r2SCAN+rVV10 gives Ni$_{3}$CuBe$_{2}$ (P4/mmm) a unit-cell volume of 55.92 Å³ and a number of atoms in the cell of 6.
DFT (r2SCAN) predicts that Rb$_{4}$BaS$_{3}$ (Imm2) has a unit-cell volume (Z = 2) of 676.0 Å³ and a volume per atom of 42.25 Å³.
DFT (r2SCAN) gives BaMg2Se2S (Cmc21) a unit-cell volume of 721.9 Å³ and a number of atoms in the cell of 24.
DFT (r2SCAN) gives WZ indium phosphide a unit-cell volume of 103.1 Å³ and a number of atoms in the cell of 4.
MACE-MPA-0+D3(BJ) (machine-learned potential) gives Ba$_{2}$TiSnO$_{6}$ (P4/mmm) a unit-cell volume of 135.7 Å³ and a number of formula units Z of 1.
r2SCAN+rVV10 gives LiSbO3 (Pnna) a unit-cell volume of 214.2 Å³ and a number of atoms in the cell of 20.
PET-OMat-S (machine-learned potential) predicts that RuWO$_{5}$ (Pm) has a unit-cell volume of 93.68 Å³ and a number of atoms in the cell of 7.
DFT (r2SCAN) gives Li$_{2}$PbSn$_{2}$ (Cmmm) a unit-cell volume (10 atoms) of 228.1 Å³.
MACE-MPA-0 (machine-learned potential) predicts that zinc-blende aluminum antimonide has a unit-cell volume of 239.3 Å³, a number of formula units Z of 4 and a volume per atom of 29.91 Å³.
r2SCAN+rVV10 predicts that Ba$_{3}$SrTaNbO$_{9}$ (P3m1) has a unit-cell volume (15 atoms) of 231.5 Å³ and a volume per atom of 15.43 Å³.
DFT (PBEsol) predicts that K$_{3}$SbCl$_{6}$ (Fm$\bar{3}$m) has a unit-cell volume (40 atoms) of 1351 Å³.
DFT (r2SCAN) predicts that V$_{2}$TaIr$_{9}$ (P4/mmm) has a unit-cell volume (12 atoms) of 169.9 Å³.
DFT (r2SCAN) predicts that NaLi4Cl5 (R-3m) has a unit-cell volume (hexagonal axes) of 532.5 Å³, a number of formula units Z of 3 and a volume per atom of 17.75 Å³.
DFT (r2SCAN) gives ScZrN$_{2}$ (R$\bar{3}$m) a unit-cell volume (hexagonal axes, Z = 3) of 140.5 Å³.
DFT (LDA) predicts that MgV2S4O2 (Cm) has a unit-cell volume of 316.4 Å³ and a number of formula units Z of 2.
DFT (LDA) predicts that Ba$_{4}$SnPbBi$_{5}$ (Pm) has a unit-cell volume of 398.3 Å³, a number of atoms in the cell of 11 and a volume per atom of 36.21 Å³.
MACE-MPA-0 (machine-learned potential) predicts that In2CuIrSn2 (R-3m) has a unit-cell volume (hexagonal axes, Z = 3) of 400.7 Å³ and a volume per atom of 22.26 Å³.
rMS-RPBEl gives Au3Ge (Imm2) a unit-cell volume (8 atoms) of 143.3 Å³.
DFT (PBEsol) gives layered lithium chromium oxide (R$\bar{3}$m) (remark: not the ground state) a unit-cell volume (hexagonal axes) of 104.2 Å³ and a number of atoms in the cell of 12.
SevenNet-l3i5 (machine-learned potential) gives YGaN$_{2}$ (I4$_{1}$/amd) a unit-cell volume (Z = 4) of 201.1 Å³.
DFT (r2SCAN) gives fcc yttrium a unit-cell volume (4 atoms) of 132.4 Å³.
GFN1-xTB (tight binding) predicts that Ga$_{3}$AlAsP$_{2}$Sb (Aem2) has a unit-cell volume of 759.0 Å³ and a number of formula units Z of 4.
SCAN gives Rh$_{2}$ZnGe (P4/mmm) a unit-cell volume of 53.75 Å³ and a number of atoms in the cell of 4.
rMS-RPBEl predicts that KBaSeBr (P4/mmm) has a unit-cell volume of 154.4 Å³ and a number of atoms in the cell of 4.
SevenNet-l3i5 (machine-learned potential) predicts that VWMoSi$_{6}$ (Fmm2) has a unit-cell volume of 481.5 Å³ and a number of atoms in the cell of 36.
DFT (r2SCAN) gives Nb$_{8}$Co$_{4}$SnSb$_{3}$ (Cm) a unit-cell volume of 562.3 Å³, a number of formula units Z of 2 and a volume per atom of 17.57 Å³.
SevenNet-0 (machine-learned potential) gives anatase hafnia a unit-cell volume of 170.8 Å³ and a number of formula units Z of 4.
PW91 predicts that Sr3AlN3 (P63/m) has a unit-cell volume of 273.0 Å³, a number of atoms in the cell of 14 and a volume per atom of 19.50 Å³.
DFT (r2SCAN) gives Zr2CuGe2 (C2/m) a unit-cell volume of 344.4 Å³, a number of atoms in the cell of 20 and a volume per atom of 17.22 Å³.
DFT (r2SCAN) predicts that vaterite-type yttrium borate (C2/c) has a unit-cell volume of 654.0 Å³, a number of formula units Z of 12 and a volume per atom of 10.90 Å³.
DFT (PBEsol) gives RbZn2AsSe (I-4m2) a unit-cell volume (Z = 2) of 279.8 Å³ and a volume per atom of 27.98 Å³.
DFT (r2SCAN) predicts that BaLa2O4 (Cmcm) has a unit-cell volume of 513.8 Å³, a number of formula units Z of 4 and a volume per atom of 18.35 Å³.